Calculated properties

When a (10$\bar{1}$1)-oriented RbGdSe$_{2}$ surface [R$\bar{3}$m] (half a layer of Rb termination above Se) is calculated with r2SCAN+rVV10, the surface energy is 0.6 J m-2. When a (001)-oriented BaP$_{4}$Te$_{2}$ surface [Pnma] (P termination above P and BaTe) is calculated with r2SCAN+rVV10, the surface energy is 0.5 J m-2. We ran r2SCAN meta-GGA on the (110) surface of VIrGe [F-43m] and found that its surface energy is 2.4 J m-2. When a (010)-oriented Co$_{3}$Cr$_{4}$(PO$_{4}$)$_{6}$ surface [P$\bar{1}$] (O (out of CrO$_{3}$) termination above CrO$_{2}$ (out of CrO$_{3}$) and P) is calculated with r2SCAN+U, the surface energy is 1.0 J m-2. We ran r2SCAN meta-GGA on the (10-10) surface of Zn6Se5Te [P31m] (18.1 Å film) and found that its surface energy is 0.4 J m-2. We ran r2SCAN+rVV10 on a (310)-oriented Ba$_{4}$PtSb$_{2}$ surface [I$\bar{4}$2d] (remark: may be polar) and found that its surface energy is 0.7 J m-2. When a (211)-oriented ZnBeGe$_{2}$N$_{4}$ surface [I$\bar{4}$] is calculated with r2SCAN meta-GGA (remark: may be polar), the surface energy is 2.4 J m-2. We ran r2SCAN meta-GGA on a (112)-oriented Hf$_{4}$Ga$_{2}$N surface [P4/mmm] and found that its surface energy is 1.8 J m-2. We ran r2SCAN meta-GGA on a (211)-oriented TiCu$_{5}$ surface [F$\bar{4}$3m] and found that its surface energy is 1.8 J m-2. We ran r2SCAN meta-GGA on the (411) surface of Ti4Ni4Si7 [I4/mmm] (no spin) and found that its surface energy is 2.1 J m-2. When a (100)-oriented B$_{5}$C$_{2}$N$_{5}$ surface [Pmma] is calculated with r2SCAN meta-GGA, the surface energy is 0.1 J m-2. We ran DFT (PBEsol) on a (11$\bar{2}$0)-oriented Ta$_{2}$NbWC$_{4}$ surface [R3m] (d$_{slab}$ = 7.8 Å) and found that its surface energy is 3.3 J m-2. We ran LDA (VWN) on a (010)-oriented Y$_{2}$SSe$_{2}$ surface [Immm] (d$_{slab}$ = 5.6 Å) (remark: doubtful: it includes the strain energy of another functional's geometry) and found that its surface energy is 0.5 J m-2. We ran r2SCAN meta-GGA on a (20$\bar{1}$)-oriented Fe$_{3}$Ga$_{2}$ surface [C2/m] and found that its surface energy is 1.6 J m-2. When the (110) surface of FeBeSi [Pnma] (no spin) is calculated with r2SCAN meta-GGA, the surface energy is 2.7 J m-2. When a (02$\bar{2}$1)-oriented KIrF$_{6}$ surface [R$\bar{3}$] (F termination above half a layer of K and F) is calculated with r2SCAN meta-GGA, the surface energy is 0.2 J m-2. We ran r2SCAN meta-GGA on a (110)-oriented Sm$_{2}$Ru$_{5}$Ga$_{9}$ surface [I4/mmm] and found that its surface energy is 1.6 J m-2. We ran HISS+SOC on the (001) surface of BeTlBr3 [C2/m] (21.7 Å film) (remark: doubtful: it includes the strain energy of another functional's geometry) and found that its surface energy is 0.0 J m-2. When a (110)-oriented MgAgP surface [F$\bar{4}$3m] is calculated with r2SCAN meta-GGA, the surface energy is 0.8 J m-2. We ran r2SCAN meta-GGA on a (210)-oriented epsilon-FeSi surface [P2$_{1}$3] and found that its surface energy is 2.3 J m-2. We ran r2SCAN meta-GGA on the (0001) surface of BaZnGe [P63/mmc] and found that its surface energy is 0.8 J m-2. When a (010)-oriented NbPdSi surface [Pnma] (d$_{slab}$ = 7.5 Å) is calculated with PET-OMAD-S (machine-learned potential), the surface energy is 2.5 J m-2. When the (111) surface of ScRh3 [Pm-3m] (9.0 Å film) is calculated with DFT (PBEsol), the surface energy is 2.1 J m-2. We ran r2SCAN meta-GGA on the (10-12) surface of Ca3SbBO3 [P63/mmc] and found that its surface energy is 1.0 J m-2.